Q: What does r2SCAN+SOC give for holes in HgTe in F-43m, cubic (remark: The undoped crystal's own electrons and holes change the coefficient by 10 μV/K or more up to 10¹⁹ per cm³ at 300 K, up to 10¹⁹ at 600 K and up to 10²⁰ at 900 K, and the second set's often at heavier doping and lower temperature too. Those values, of which some even have their sign reversed, hang on the gap, and on giving electrons and holes the same relaxation time. r2SCAN can close a real gap. HSE06 gives these bands no gap)?
A: The thermopower S with 1e+18 carriers/cm³ at 900 K is -34 uV/K, the thermopower S with 1e+19 carriers/cm³ at 900 K is 6 uV/K, the thermopower S with 1e+20 carriers/cm³ at 900 K is 158 uV/K and the thermopower S with 1e+21 carriers/cm³ at 900 K is 81 uV/K.

Q: What does r2SCAN+SOC give for holes in YBi<sub>2</sub>O<sub>4</sub>Cl in P4/mmm, tetragonal?
A: The thermopower S with 1e+18 carriers/cm³ at 900 K is 755 uV/K, the thermopower S with 1e+19 carriers/cm³ at 900 K is 557 uV/K, the thermopower S with 1e+20 carriers/cm³ at 900 K is 361 uV/K and the thermopower S with 1e+21 carriers/cm³ at 900 K is 182 uV/K.

Q: What does r2SCAN+SOC give for holes in double perovskite Ba<sub>2</sub>LuTaO<sub>6</sub>?
A: The thermopower S with 1e+18 carriers/cm³ at 900 K is 850 uV/K, the thermopower S with 1e+19 carriers/cm³ at 900 K is 652 uV/K, the thermopower S with 1e+20 carriers/cm³ at 900 K is 454 uV/K and the thermopower S with 1e+21 carriers/cm³ at 900 K is 259 uV/K.

Task: estimate the HSE06+SOC result for free carriers (electrons) in Ag<sub>2</sub>In<sub>2</sub>TeSe<sub>3</sub> in C2, monoclinic.
Answer: thermopower S with 1e+18 carriers/cm³ at 900 K -346 uV/K and thermopower S with 1e+19 carriers/cm³ at 900 K -170 uV/K

Task: estimate the HSE06+SOC result for electrons in CsHSeO4 in P21/c.
Answer: thermopower S with 1e+18 carriers/cm³ at 900 K -560 uV/K, thermopower S with 1e+19 carriers/cm³ at 900 K -363 uV/K and thermopower S with 1e+20 carriers/cm³ at 900 K -177 uV/K

Task: estimate the r2SCAN+SOC result for free carriers (electrons) in beta-tridymite SiO<sub>2</sub>.
Answer: thermopower S with 1e+18 carriers/cm³ at 900 K -573 uV/K, thermopower S with 1e+19 carriers/cm³ at 900 K -376 uV/K and thermopower S with 1e+20 carriers/cm³ at 900 K -187 uV/K

Q: What does HSE06+SOC give for electrons in K2U2O7 in P21/c?
A: The thermopower S with 1e+18 carriers/cm³ at 900 K is -711 uV/K, the thermopower S with 1e+19 carriers/cm³ at 900 K is -513 uV/K, the thermopower S with 1e+20 carriers/cm³ at 900 K is -315 uV/K and the thermopower S with 1e+21 carriers/cm³ at 900 K is -117 uV/K.

Q: What does HSE06+SOC give for holes in Ca2MgAs2 in Cmc21?
A: The thermopower S with 1e+18 carriers/cm³ at 900 K is 658 uV/K, the thermopower S with 1e+19 carriers/cm³ at 900 K is 460 uV/K, the thermopower S with 1e+20 carriers/cm³ at 900 K is 270 uV/K and the thermopower S with 1e+21 carriers/cm³ at 900 K is 120 uV/K.

Q: What does r2SCAN+SOC give for holes in AgInF4 in P21/c (remark: The undoped crystal's own electrons and holes change the coefficient by 10 μV/K or more up to 10¹⁸ per cm³ at 900 K, and the second set's often at heavier doping and lower temperature too. Those values hang on the gap, and on giving electrons and holes the same relaxation time. r2SCAN usually makes a gap too narrow. HSE06 gives these bands a gap of 2.61 eV; The holes are so heavy that they may hop rather than move in bands, which the calculation assumes)?
A: The thermopower S with 1e+18 carriers/cm³ at 900 K is 267 uV/K, the thermopower S with 1e+19 carriers/cm³ at 900 K is 594 uV/K, the thermopower S with 1e+20 carriers/cm³ at 900 K is 404 uV/K and the thermopower S with 1e+21 carriers/cm³ at 900 K is 204 uV/K.

Task: estimate the r2SCAN+SOC result for free carriers (electrons) in HfZrO<sub>4</sub> in Cmmm, orthorhombic.
Answer: thermopower S with 1e+18 carriers/cm³ at 900 K -766 uV/K, thermopower S with 1e+19 carriers/cm³ at 900 K -567 uV/K, thermopower S with 1e+20 carriers/cm³ at 900 K -371 uV/K and thermopower S with 1e+21 carriers/cm³ at 900 K -190 uV/K

Q: What does HSE06+SOC give for free carriers (electrons) in CdZn<sub>7</sub>Se<sub>8</sub> in F-43m, cubic?
A: The thermopower S with 1e+18 carriers/cm³ at 900 K is -383 uV/K, the thermopower S with 1e+19 carriers/cm³ at 900 K is -196 uV/K and the thermopower S with 1e+20 carriers/cm³ at 900 K is -66 uV/K.

Q: What does r2SCAN+SOC give for holes in rock-salt SrO in Fm-3m?
A: The thermopower S with 1e+18 carriers/cm³ at 900 K is 915 uV/K, the thermopower S with 1e+19 carriers/cm³ at 900 K is 717 uV/K, the thermopower S with 1e+20 carriers/cm³ at 900 K is 519 uV/K and the thermopower S with 1e+21 carriers/cm³ at 900 K is 323 uV/K.

Task: estimate the r2SCAN+SOC result for free carriers (electrons) in α-AuSe (remark: The undoped crystal's own electrons and holes change the coefficient by 10 μV/K or more up to 10²⁰ per cm³ at 300 K, up to 10²¹ at 600 K and up to 10²¹ at 900 K, and the second set's often at heavier doping and lower temperature too. Those values hang on the overlap, and on giving electrons and holes the same relaxation time. r2SCAN can close a real gap. HSE06 gives these bands no gap).
Answer: thermopower S with 1e+18 carriers/cm³ at 900 K -21 uV/K, thermopower S with 1e+19 carriers/cm³ at 900 K -21 uV/K, thermopower S with 1e+20 carriers/cm³ at 900 K -23 uV/K and thermopower S with 1e+21 carriers/cm³ at 900 K -41 uV/K

Task: estimate the r2SCAN+SOC result for free carriers (electrons) in Tm(OH)<sub>2</sub>Cl in P2<sub>1</sub>/m, monoclinic.
Answer: thermopower S with 1e+18 carriers/cm³ at 900 K -655 uV/K, thermopower S with 1e+19 carriers/cm³ at 900 K -457 uV/K, thermopower S with 1e+20 carriers/cm³ at 900 K -264 uV/K and thermopower S with 1e+21 carriers/cm³ at 900 K -104 uV/K

Q: What does r2SCAN+SOC give for holes in RhBi<sub>2</sub> in P-1, triclinic (remark: The undoped crystal's own electrons and holes change the coefficient by 10 μV/K or more up to 10²¹ per cm³ at 300 K, up to 10²¹ at 600 K and up to 10²¹ at 900 K, and the second set's often at heavier doping and lower temperature too. Those values hang on the overlap, and on giving electrons and holes the same relaxation time. HSE06 gives these bands no gap)?
A: The thermopower S with 1e+18 carriers/cm³ at 900 K is 4 uV/K, the thermopower S with 1e+19 carriers/cm³ at 900 K is 4 uV/K, the thermopower S with 1e+20 carriers/cm³ at 900 K is 7 uV/K and the thermopower S with 1e+21 carriers/cm³ at 900 K is 31 uV/K.

Q: What does r2SCAN+SOC give for holes in CuAlTeSe in I2<sub>1</sub>2<sub>1</sub>2<sub>1</sub>, orthorhombic (remark: The undoped crystal's own electrons and holes change the coefficient by 10 μV/K or more up to 10¹⁸ per cm³ at 900 K, and the second set's often at heavier doping and lower temperature too. Those values hang on the gap, and on giving electrons and holes the same relaxation time. r2SCAN usually makes a gap too narrow. HSE06 gives these bands a gap of 1.70 eV)?
A: The thermopower S with 1e+18 carriers/cm³ at 900 K is 711 uV/K, the thermopower S with 1e+19 carriers/cm³ at 900 K is 528 uV/K, the thermopower S with 1e+20 carriers/cm³ at 900 K is 335 uV/K and the thermopower S with 1e+21 carriers/cm³ at 900 K is 170 uV/K.